Li₃PdH₃ in P4/nmm; r2SCAN meta-GGA; unit-cell volume (Z = 2) 131.5 Å³
Hf₂ZrAlN in Cmc2₁; HSE06 hybrid DFT; unit-cell volume (Z = 4) 338.2 Å³
beta-gallium(III) oxide; PET-OMat-S (machine-learned potential); unit-cell volume 220.0 Å³; number of formula units Z 4
Cd₃HgZnTe₅ in Cm; PET-OMAD-S+D3(BJ) (machine-learned potential); unit-cell volume 634.6 Å³; number of atoms in the cell 20